First-principles data

In5PAs2Sb2 in Imm2, (100) surface, 8.8 Å film
functional: DFT (r2SCAN)
surface ionization energy: 5.04 eV

Zn$_2$P$_2$Se$_6$ in R$\bar{3}$, (10$\bar{1}$1) face, Se-terminated, with Zn beneath, from the bulk band edges
functional: r²SCAN+rVV10
surface ionization energy: 5.69 eV

Rb$_2$Se$_5$ in P2$_1$2$_1$2$_1$, (100) face, terminated by a half-occupied layer of Se, with Rb beneath, from the bulk band edges
functional: hybrid DFT (HSE06)
surface ionization energy: 4.94 eV

MnSn$_4$Te$_5$ in I4, (100) face, Te-terminated, with Sn beneath, from the bulk band edges
functional: r²SCAN+rVV10
surface ionization energy: 4.18 eV

BiScSe3 in P21/m, (001) surface, ending in Se over Bi, from the bulk band edges
functional: hybrid DFT (HSE06)
surface ionization energy: 5.82 eV

CaIr2P2 in P3221, (0001) surface, ending in half a plane of Ir over P, from the bulk band edges
functional: DFT (r2SCAN)
surface ionization energy: 4.35 eV

Mg$_4$MnSTe$_4$ in I$\bar{4}$, (100) face, thickness t = 19.7 Å
functional: DFT (r2SCAN)
surface ionization energy: 5.31 eV

C$_{24}$H$_{22}$Na$_2$O$_{12}$P$_4$ in P$\bar{1}$, (010) face, terminated by O (out of CO), with H beneath, from the bulk band edges
functional: r²SCAN+rVV10
surface ionization energy: 6.82 eV

NaOsO$_3$ in R$\bar{3}$, (0001) face
functional: DFT (r2SCAN)
surface ionization energy: 3.20 eV

CdZn$_3$Se$_4$ in P$\bar{4}$3m, (110) face, CdZnSe$_2$-terminated, with Se beneath, from the bulk band edges
functional: DFT (r2SCAN)
surface ionization energy: 5.90 eV

Nb2V5O10 in P-1, (01-1) surface
functional: DFT (r2SCAN)
surface ionization energy: 3.29 eV

In$_2$SiS$_3$ in P$\bar{1}$, (01$\bar{1}$) face, In-terminated, with InS beneath, from the bulk band edges
functional: r²SCAN+rVV10
surface ionization energy: 4.83 eV

Cs$_2$MoS$_4$ in Pnma, (101) face, terminated by 2 S, with Cs beneath, from the bulk band edges
functional: r²SCAN+rVV10
surface ionization energy: 5.65 eV

LSO (Lu$_2$SiO$_5$), (001) face, Lu-terminated, with O and O beneath, from the bulk band edges
functional: DFT (r2SCAN)
surface ionization energy: 5.97 eV

Cs$_3$AlP$_2$ in P2$_1$/c, (100) face, Cs-terminated, with Cs beneath, from the bulk band edges
functional: hybrid DFT (HSE06)
remark: The ionisation energy lies outside the usual range, so it may be wrong
surface ionization energy: 2.28 eV

Cs$_3$Bi$_2$Cl$_9$ in P321, (10$\bar{1}$1) face, thickness t = 10.8 Å
functional: PBEsol+D3
surface ionization energy: 6.30 eV

stannite Cu$_2$ZnSnS$_4$, (001) face, terminated by a half-occupied layer of Cu, with 2 S beneath, from the bulk band edges
functional: hybrid DFT (HSE06)
surface ionization energy: 5.41 eV
experiment: Cu2ZnSnS4 (I-4): surface ionisation energy = 5.28 eV (single crystal, XPS)

BaCaGa$_4$O$_8$ in Imm2, (110) face, terminated by a half-occupied layer of Ba, with GaO beneath, from the bulk band edges
functional: DFT (r2SCAN)
surface ionization energy: 6.68 eV

SrRu$_2$O$_6$ in P6$_3$/mcm, (0001) face, terminated by a half-occupied layer of Sr, with 3 O beneath, from the bulk band edges
functional: DFT (r2SCAN)
surface ionization energy: 3.68 eV

Ag$_2$SiSeTe$_2$ in Cmc2$_1$, (010) face, thickness t = 7.4 Å
functional: DFT (r2SCAN)
surface ionization energy: 5.40 eV

Mo$_2$SSe$_2$Te in Cm, sheet, 3 monolayers
functional: mTASK
remark: doubtful
surface ionization energy: 4.21 eV

KMnO4 in Pnma, (001) surface, ending in O over O and K, from the bulk band edges
functional: DFT (r2SCAN)
surface ionization energy: 7.84 eV

MgHg$_3$Te$_4$ in P$\bar{4}$3m, (210) face, terminated by a half-occupied layer of Hg, with a half-occupied layer of Te, Mg (out of MgHg) and 2 Te beneath, from the bulk band edges
functional: r²SCAN+rVV10
surface ionization energy: 5.12 eV

SrO$_2$ in C2/c, (10$\bar{1}$) face, O-terminated, with Sr beneath, from the bulk band edges
functional: hybrid DFT (HSE06)
surface ionization energy: 5.66 eV

La$_3$WO$_7$ in P2$_1$/m, (010) face, La$_2$O$_3$-terminated, with 2 O beneath, from the bulk band edges
functional: r²SCAN+U
surface ionization energy: 2.28 eV

Ca$_3$Si$_2$As$_4$ in P2$_1$/c, (010) face, Ca$_2$As-terminated, with As beneath, from the bulk band edges
functional: DFT (r2SCAN)
surface ionization energy: 4.42 eV

Dy2O3 in P-3m1, (0001) surface
functional: DFT (r2SCAN)
remark: 4f levels left out
surface ionization energy: 6.61 eV

MnFeSi$_2$O$_6$ in C2/c, (001) face, O-terminated, with O and O beneath, from the bulk band edges
functional: r²SCAN+U
surface ionization energy: 5.67 eV

ZrP$_2$O$_6$F$_2$ in P$\bar{3}$m1, sheet, 3 monolayers
functional: r²SCAN-L
surface ionization energy: 7.94 eV

NaLuP$_2$S$_6$ in P$\bar{1}$, (011) face, S-terminated, with Na beneath, from the bulk band edges
functional: DFT (r2SCAN)
surface ionization energy: 6.12 eV

ZrRhSb in F$\bar{4}$3m, (110) face
functional: DFT (r2SCAN)
surface ionization energy: 4.09 eV

FeP3O11 in C2/c, (10-1) surface, ending in O over O, from the bulk band edges
functional: hybrid DFT (HSE06)
surface ionization energy: 10.69 eV